{"formula": "tetragonal Ni10PbSiAs2", "sg": "I4/mmm", "xc": "r²SCAN", "unit cell volume [Å³]": 348.2, "number of atoms in the cell": 28}
{"formula": "Sb2O3", "sg": "P-3m1", "xc": "r²SCAN", "unit cell volume (Z = 1) [Å³]": 70.60}
{"formula": "alpha-AgGaO2", "sg": "R-3m", "xc": "SevenNet-0 (machine-learned potential)", "unit cell volume (hexagonal axes) [Å³]": 150.6, "number of formula units Z": 3, "volume per atom [Å³]": 12.55}
{"formula": "tetragonal V3P", "sg": "I-4", "xc": "r²SCAN", "unit cell volume (Z = 8) [Å³]": 407.3}
{"formula": "monoclinic Cd3Cu2ZnO6", "sg": "C2", "xc": "GGA-PBEsol", "unit cell volume (24 atoms) [Å³]": 397.7, "volume per atom [Å³]": 16.57}
{"formula": "hexagonal Hf7Ta2C6Te3", "sg": "P6_3/mcm", "xc": "r²SCAN", "unit cell volume (Z = 2) [Å³]": 553.7, "volume per atom [Å³]": 15.38}
{"formula": "Pb2ZnN2", "sg": "I4/mmm", "xc": "GGA-PBEsol", "unit cell volume [Å³]": 178.5, "number of atoms in the cell": 10, "volume per atom [Å³]": 17.85}
{"formula": "rhombohedral Li2Co3TaO8", "sg": "R-3m", "xc": "PET-MAD-S 1.6 (machine-learned potential)", "unit cell volume (hexagonal axes) [Å³]": 404.0, "number of atoms in the cell": 42, "volume per atom [Å³]": 9.619}